{"compound": "Cd2ZnS2Se", "space_group": "Imm2", "method": "Stillinger-Weber (force field)", "unit cell volume [Å³]": 289.2, "number of atoms in the cell": 12}
{"compound": "BiAsSeTe2", "space_group": "R-3m", "method": "rVV10", "unit cell volume (hexagonal axes) [Å³]": 924.7, "number of atoms in the cell": 30}
{"compound": "MgZr3N4 (magnesium zirconium nitride)", "space_group": "I4/mmm", "method": "HSE06", "unit cell volume [Å³]": 184.3, "number of atoms in the cell": 16}
{"compound": "Fe2P-type Pt2Ge", "space_group": "P-62m", "method": "PBE", "unit cell volume [Å³]": 142.7, "number of atoms in the cell": 9}
{"compound": "Mo13O33 (molybdenum oxide)", "space_group": "P1", "method": "r2SCAN+U", "unit cell volume (Z = 2) [Å³]": 1236}
{"compound": "VTa2NbC4 (vanadium tantalum niobium carbide)", "space_group": "Pmm2", "method": "PET-OMAD-S (machine-learned potential)", "unit cell volume [Å³]": 83.96, "number of atoms in the cell": 8}
{"compound": "knebelite (MnFeSiO4)", "method": "r2SCAN+U", "unit cell volume [Å³]": 318.4, "number of atoms in the cell": 28}
{"compound": "Tb3Ni4Ge4 (terbium nickel germanide)", "space_group": "Immm", "method": "PBE", "unit cell volume (22 atoms) [Å³]": 373.6}